We ran r²SCAN+U on Zn₂Cr₃O₈ (space group P6₃mc) and found that its rms displacement at 298 K (Zn, c) is 0.073 Å, its rms displacement at 298 K (Zn, perpendicular to c) is 0.078 Å, its rms displacement at 298 K (Cr, c) is 0.070 Å, its rms displacement at 298 K (Cr, perpendicular to c) is 0.061 Å, its rms displacement at 298 K (O, c) is 0.080 Å and its rms displacement at 298 K (O, perpendicular to c) is 0.070 Å.